DFT results

Within harmonic phonons (r2SCAN+U, with PBEsol+U's Born charges), ZnCo(PO4)(OH) (P-1) is found to have a mean phonon frequency by r2SCAN+U of 580 cm⁻¹, a top of the phonon spectrum by r2SCAN+U of 3624 cm⁻¹, a zero-point energy by r2SCAN+U of 107.9 meV per atom and a harmonic heat capacity at 298 K by r2SCAN+U of 144.9 J/(mol K). Within harmonic phonons (r2SCAN+U, with PBEsol+U's Born charges), orthorhombic Sr2Fe2F10·H2O (Cmce, orthorhombic) is found to have a mean phonon frequency by r2SCAN+U of 436 cm⁻¹, a top of the phonon spectrum by r2SCAN+U of 3377 cm⁻¹, a zero-point energy by r2SCAN+U of 81.0 meV per atom and a harmonic heat capacity at 298 K by r2SCAN+U of 332 J/(mol K). Within harmonic phonons (r2SCAN+U, with PBE+U's Born charges), 2H-FeCuO2 (P6_3/mmc, hexagonal) is found to have a mean phonon frequency by r2SCAN+U of 330 cm⁻¹, a top of the phonon spectrum by r2SCAN+U of 728 cm⁻¹, a zero-point energy by r2SCAN+U of 61.3 meV per atom and a harmonic heat capacity at 298 K by r2SCAN+U of 78.8 J/(mol K). Experimentally, FeCuO2 (R-3m) has a heat capacity of 80 J/(mol K) (298 K). rhombohedral MoMgF6 (R-3, rhombohedral) was studied in harmonic phonons (r2SCAN+U, with PBE+U's Born charges), where its mean phonon frequency by r2SCAN+U equals 292 cm⁻¹, its top of the phonon spectrum by r2SCAN+U equals 695 cm⁻¹, its zero-point energy by r2SCAN+U equals 54.3 meV per atom and its harmonic heat capacity at 298 K by r2SCAN+U equals 164.8 J/(mol K). cavoite (V3CaO7) was studied in harmonic phonons (r2SCAN+U, with PBEsol+U's Born charges), where its mean phonon frequency by r2SCAN+U equals 402 cm⁻¹, its top of the phonon spectrum by r2SCAN+U equals 1071 cm⁻¹, its zero-point energy by r2SCAN+U equals 74.7 meV per atom and its harmonic heat capacity at 298 K by r2SCAN+U equals 200 J/(mol K). Within harmonic phonons (r2SCAN+U, with PBE+U's Born charges), rhombohedral MoCrF6 (R-3, rhombohedral) is found to have a mean phonon frequency by r2SCAN+U of 313 cm⁻¹, a top of the phonon spectrum by r2SCAN+U of 682 cm⁻¹, a zero-point energy by r2SCAN+U of 58.2 meV per atom and a harmonic heat capacity at 298 K by r2SCAN+U of 161.6 J/(mol K).